Zr4Rh7Sn6 in No. 229 by r²SCAN (remark: metallic, and in good metals electrons carry most of the heat) => K/G 2.03, longitudinal sound velocity vL 5.30 km s⁻¹, shear-wave speed cs 2.89 km s⁻¹, average sound velocity 3.22 km s⁻¹, Debye characteristic temperature 364 K, minimum lattice thermal conductivity κ_min 0.89 W/(m K)
Hf2ZrN in No. 52 by r²SCAN => average interband ε₂ between 800 and 2500 nm 33
SnP2N4 in No. 35, calculated at 600 K by r²SCAN => median mean free path of heat-carrying phonons 110 nm, median velocity of the phonons responsible for heat conduction 3.6 km s⁻¹, τ_median of heat-conducting phonons 27 ps
MgZnC4N4S4 in No. 82 by r²SCAN (remark: doubtful) => directionally averaged hole effective mass (harmonic mean) 5.469 m_e
W3Mo in No. 139 by r²SCAN => plasma energy ħω_p 7.5 eV, square root of the mean-square Fermi velocity 0.90 ×10⁶ m/s, total DOS at the Fermi level (both spins) 0.42 per eV per atom, λe-ph 0.29, transport electron-phonon coupling constant 0.28, phonon energy at which the cumulative transport electron-phonon coupling reaches half its total 21 meV
YScZr2 in No. 38 by r²SCAN => elastic stiffness C44 26.3 GPa, elastic stiffness C55 36.6 GPa, elastic stiffness C66 39.1 GPa
hcp Al in P63/mmc by r²SCAN => hyperbolic window width 0.00 eV, average interband ε₂ between 800 and 2500 nm 60
rhombohedral graphite (C) in R-3m, -2.4% biaxial strain in the (0001) plane by rev-vdW-DF2 => strain energy Es 42.49 meV/atom, direction-averaged in-plane stress σip (positive for tension) -33.81 GPa